r2SCAN+rVV10 gives a neutral vacancy on the Se sublattice in Rh₂PdSe₄ [C2/m, monoclinic] a vacancy-induced Δμ_tot of 0.00 μB. DFT (r2SCAN) predicts that MgCa₆Sr [Amm2, orthorhombic] has a plasma frequency of 1.80 eV, an rms Fermi velocity ⟨v_F²⟩^(1/2) of 3.14 ×10⁵ m/s, a ρ_0 × λ of 50.9 ×10⁻¹⁶ Ω m², a lowest free-carrier plasma energy of 1.77 eV, a largest principal plasma frequency of 1.82 eV and a ρλ product along the best axis of 49.6 ×10⁻¹⁶ Ω m². r2SCAN + SOC predicts that SiAs2Te4 [R-3m] (remark: The undoped crystal's own electrons and holes change the coefficient by 10 μV/K or more up to 10²⁰ per cm³ at 300 K, up to 10²⁰ at 600 K and up to 10²¹ at 900 K, and the second set's often at heavier doping and lower temperature too. Those values, of which some even have their sign reversed, hang on the overlap, and on giving electrons and holes the same relaxation time. r2SCAN can close a real gap. HSE06 gives these bands a gap of 0.02 eV) has an a-axis electrical conductivity per relaxation time σ/τ of the undoped material at 300 K of 15 ×10¹⁸ per Ω m s, an a-axis electrical conductivity per relaxation time σ/τ of the undoped material at 600 K of 28 ×10¹⁸ per Ω m s, an intrinsic c-axis conductivity per unit relaxation time (σ_c/τ) at T = 300 K of 8.3 ×10¹⁸ per Ω m s and an intrinsic c-axis conductivity per unit relaxation time (σ_c/τ) at T = 600 K of 16 ×10¹⁸ per Ω m s. r2SCAN+rVV10 gives IrNiTe₄ [P2/m, monoclinic] a real dielectric function ε_1(633 nm) of -3.8 and an absorptive part ε_2 of the complex permittivity for 633 nm light of 22. r2SCAN+rVV10 shifted to the HSE06 gap gives ReTl₂Cl₄F₂ [C2/m, monoclinic] an E_onset (direct absorption, α = 1/μm) of 2.86 eV, a computed offset of the absorption onset above the band gap of 0.16 eV, an E_onset (direct absorption, α = 10/μm) of 4.41 eV, an α at 589 nm (direct transitions only) of 0.00 per μm and an ideal PCE at 0.5 μm absorber thickness (direct transitions only) of 3.8 %. r2SCAN+rVV10 with HSE06 band edges predicts that the Sn (100)–β-NaFeO2-structured MgSiN₂ (100) interface has a barrier height Φ_Bn of 3.05 eV. r2SCAN+rVV10 gives InSnO₄ [I4̄m2, tetragonal] ((110) biaxial strain, ε = -2.4%) a mean density of states in a window of roughly ±0.2 eV centred on E_F of 1.066 states/eV per atom. DFT (r2SCAN) predicts that Sn₄Rh₆La [P6̄m2, hexagonal] has a density of states at the Fermi energy of 0.38 per eV per atom. DFT (r2SCAN) gives FeRuP₄ [P2/m, monoclinic] (+2% biaxial strain parallel to (001), zero out-of-plane strain) a strain energy E_s of 15.71 meV/atom and an average of the two in-plane principal stresses (tension taken as positive) of 9.031 GPa. hybrid DFT (HSE06) gives Pt3P2S8 [P-3m1] a high-frequency relative permittivity of 5.53, an optical index n of 2.35, a birefringence Δn of 0.058, a below-bandgap Fresnel reflectance of 0.163 and an electronic polarizability of 44.2 Å³ per formula unit. r2SCAN+rVV10 predicts that the Sb (0001)–ZrO₂ (001) (baddeleyite type) interface has an interlayer distance at the interface of 2.33 Å. r2SCAN shifted to the HSE06 gap gives Sr₂NF (strontium nitride fluoride) [I4₁/amd, tetragonal] a static index of refraction (electronic only) of 2.10, a high-frequency relative permittivity of 4.42, a refractive index at a wavelength of 589 nm of 2.32, a long-wavelength Δn of 0.133, a double refraction for 589 nm light of 0.173 and an E_onset (direct absorption, α = 1/μm) of 2.36 eV. r2SCAN+rVV10 predicts that Mg₂Pb₃S₅ [R3m, rhombohedral] has a CBM effective mass of 0.55 m₀. DFT-PBEsol predicts that Cd3ZnSe3Te [Pm] (-2.4% biaxial strain in the (010) plane, other dimensions held) (remark: without LO-TO splitting) has a maximum zone-center phonon frequency (no LO-TO splitting) of 232 cm⁻¹. r2SCAN+rVV10 predicts that fcc Au (111) grown on orthorhombic Ag₂O₃ (010), coincidence cell 2 has a d_min (film–substrate) of 2.08 Å and an interfacial dipole energy of -1.39 eV. HSE06 + SOC predicts that electrons in the conduction band of AgCaSb [Pnma, orthorhombic] has a S at carrier concentration 1e+18 cm⁻³ and T = 300 K of -491 μV/K, a S at carrier concentration 1e+19 cm⁻³ and T = 300 K of -297 μV/K, a S at carrier concentration 1e+20 cm⁻³ and T = 300 K of -124 μV/K and a S at carrier concentration 1e+21 cm⁻³ and T = 300 K of -36 μV/K. EAM (force field) predicts that Cu₂PdFe [P4mm, tetragonal] (uniaxial strain ε = -2% along [100]) has a frequency of the lowest Γ-point optical mode (negative values denote imaginary frequencies) of 109.1 cm⁻¹. r2SCAN+rVV10 predicts that monoclinic MoO₂ (010) grown on NaCl-type HoS (100) has an ideal work of separation of 2.25 J m-2, a d_min (film–substrate) of 2.11 Å and a ΔΦ (MoO₂ relative to HoS) of 3.86 eV. HSE06+D3(BJ) gives FeTaTe3 [P21/m] (spins ferromagnetic) a mean density of states in a window of roughly ±0.2 eV centred on E_F of 0.284 states/eV per atom, a spin polarisation near the Fermi level of -30.05 % and a largest single-site spin moment (m_max) of 2.903 μB. r2SCAN with HSE06 band edges gives a vacancy on the Hf sublattice in HfBaN₂ [P4/nmm, tetragonal] a transition level ε(0/-3) measured from the VBM of 1.08 eV and a transition level ε(0/-3) measured down from the CBM of 1.21 eV. DFT (r2SCAN) predicts that GaZnPt₂ [P4/mmm, tetragonal] has a bulk modulus K of 201 GPa. DFT (r2SCAN) predicts that ordered Mg₀.₅Zn₀.₅TiO₃ [R3, rhombohedral] has a vibrational free energy F_vib at T = 50 K of 71 meV/atom, a vibrational free energy F_vib at T = 100 K of 70 meV/atom, a vibrational free energy F_vib at T = 200 K of 63 meV/atom, a vibrational free energy F_vib at T = 298 K of 50 meV/atom, a vibrational free energy F_vib at T = 600 K of -27 meV/atom and a vibrational free energy F_vib at T = 1000 K of -184 meV/atom. DFT (r2SCAN) gives La₃SbO₇ [Cmcm, orthorhombic] a Fröhlich α (electrons) of 2.76, a polaron binding energy for electrons of 149 meV, an effective mass of the electron polaron of 1.1 m₀, a valence-band Fröhlich constant of 5.09, a hole polaron stabilization energy of 293 meV and a mean LO phonon frequency ω_LO of 52 meV. DFT (r2SCAN) gives PtIrLa₂ [Amm2, orthorhombic] a density of states at the Fermi energy of 0.49 per eV per atom. rVV10 predicts that WSTe [P6̄m2, hexagonal] (remark: without LO-TO splitting) has a maximum zone-center phonon frequency (no LO-TO splitting) of 384 cm⁻¹. DFT (r2SCAN) predicts that Mn2Co3Ge [P-3m1] has a root-mean-square Fermi speed ⟨v_F²⟩^(1/2) of 2.90 10⁵ m/s, an a-axis plasma frequency of 2.83 eV, a ħω_p,b of 2.83 eV and a c-axis plasma frequency of 3.07 eV. hybrid DFT (HSE06) predicts that Al on Ga's site next to O on N's site in wurtzite GaN [P63mc] has a total magnetic moment in charge state +1 of 0 μB. r2SCAN+rVV10 gives P43212 ZnP2(001) on Ama2 Sr2GeSe4(010) an ideal work of separation of 0.48 J m-2, a d_min (film–substrate) of 2.47 Å and an interfacial dipole energy of 0.90 eV. r2SCAN+U gives CoAg₄F₇ [P1̄, triclinic] an EFG V_zz (Co) of 17.4 ×10²¹ V/m², an EFG asymmetry parameter η at the Co site of 0.44, an absolute value of eQV_zz/h at the cobalt nucleus of 177 MHz and a frequency of the uppermost Co NQR line of 37.1 MHz. r2SCAN+rVV10 with HSE06 band edges predicts that tetragonal Sn (101)/trigonal AgScSe₂ (101̄0) (remark: this method failed a lab check: a barrier's change between two metals on one substrate) has a barrier height Φ_Bn of 0.70 eV and a barrier height Φ_Bp of 0.65 eV. DFT (r2SCAN) predicts that BaCuSn2 [Cmcm] has a density of states at the Fermi energy including spin-orbit interaction of 0.44 per eV per atom. DFT (r2SCAN) predicts that TeSeO₄ [Ima2, orthorhombic] has a formation energy per atom of -0.90 eV atom⁻¹.